Simulation summary

At the r2SCAN+rVV10 shifted to the HSE06 gap level, FrLiCdS$_{2}$ (I$\bar{4}$m2, No. 119) shows a refractive index at 589 nm (across c) of 2.23 and a refractive index at 589 nm (along c) of 2.18.